Formula, Space group, Functional, Result
BeMo3O7, P6_3, r2SCANh, volume of the unit cell (22 atoms) 222.4 Å³; volume per atom 10.11 Å³
lithium tetrafluoroborate, Cmcm, GGA-PBEsol, cell volume V (24 atoms) 264.3 Å³
Cd2Zn4TeSSe4, P1, PET-OMAD-S (machine-learned potential), unit-cell volume (12 atoms) 293.5 Å³; volume per atom 24.46 Å³
Ni2AlSi2Ge, P2_1, SevenNet-l3i5 (machine-learned potential), unit cell volume 164.7 Å³; number of atoms in the cell 12
Ta2CoIr3, R-3m, AM05, conventional cell volume (hexagonal axes) 264.7 Å³; number of atoms in the cell 18
C32H34N2O2Te2, P-1, r2SCAN+rVV10, unit cell volume 658.8 Å³; number of atoms in the cell 72; volume per atom 9.150 Å³
HfPdZnSi2, I-4m2, optB88-vdW, unit cell volume (10 atoms) 156.3 Å³; volume per atom 15.63 Å³
LaMg5, F-43m, PET-OMAD-S (machine-learned potential), unit cell volume (Z = 4) 614.5 Å³
Sc12Ir2TeSe3, P-6, PET-OMAD-S (machine-learned potential), volume of the unit cell 358.9 Å³; number of atoms in the cell 18
CoAl2Se4, Pna2_1, r2SCAN+rVV10, unit-cell volume (28 atoms) 658.8 Å³
GdBrF, R3m, r2SCAN+rVV10, unit cell volume (hexagonal axes) 194.3 Å³; number of atoms in the cell 9
InGa3Te4, Pm, r2SCAN+rVV10, unit cell volume 762.7 Å³; number of atoms in the cell 24
TaTiW2, P4/mmm, GGA-PBEsol, cell volume V 64.26 Å³; number of formula units Z 1
TiWCSi, R3m, r²SCAN, unit cell volume (hexagonal axes) 156.8 Å³; number of atoms in the cell 12
Sc3SeS2, P63mc, r²SCAN, cell volume V (Z = 2) 224.2 Å³
BeCd3Te3Se, R3m, PET-MAD-S 1.6 (machine-learned potential), "unit cell volume (hexagonal axes, 24 atoms) 718.2 Å³"
Sc2GaAlO6, Cm, GGA-PBEsol, volume of the conventional unit cell 219.2 Å³; number of formula units Z 2; volume per atom 10.96 Å³
Al2PAs, R3m, RPBE, cell volume (hexagonal axes) 272.1 Å³; number of formula units Z 3
Cd2SeTe, R-3m, PET-MAD-S 1.6 (machine-learned potential), "unit-cell volume (hexagonal axes, 12 atoms) 306.4 Å³; volume per atom 25.53 Å³"
In4PAsSb2, R3m, MACE-MPA-0+D3(BJ) (machine-learned potential), unit cell volume (hexagonal axes) 739.6 Å³; number of atoms in the cell 24
KNaO, C2/c, GGA-PBE, unit cell volume 475.4 Å³; number of formula units Z 8
Sn2SSe, Pmn21, r2SCAN+rVV10, conventional cell volume 207.3 Å³; number of formula units Z 2; volume per atom 25.91 Å³
MgCdZn2O4, Amm2, LDA, volume of the unit cell (16 atoms) 210.2 Å³
BaNb5O8, P4/m, r2SCAN-L, volume of the unit cell (Z = 1) 181.3 Å³
Li2PaPt2, R-3m, r²SCAN, "unit-cell volume (hexagonal axes, Z = 3) 258.4 Å³"
Mg4RhAu, I4/mcm, GGA-PBE, unit cell volume 475.4 Å³; number of atoms in the cell 24
Cs2NaVI6, P-3m1, GGA-PBEsol, volume of the unit cell 410.8 Å³; number of formula units Z 1; volume per atom 41.08 Å³
TiCoPdSn, I-4m2, r²SCAN, unit cell volume 123.3 Å³; number of atoms in the cell 8
AuAg, Imma, MACE-MPA-0 (machine-learned potential), unit cell volume (Z = 20) 719.0 Å³
La3As2Se, Immm, HISS, unit cell volume 348.7 Å³; number of formula units Z 2
Cu3InGa7AlAs6S6, Pmm2, r²SCAN, unit-cell volume (24 atoms) 504.0 Å³; volume per atom 21.00 Å³
W2AlRh, Pmm2, PET-OMat-S (machine-learned potential), volume of the unit cell (Z = 1) 61.06 Å³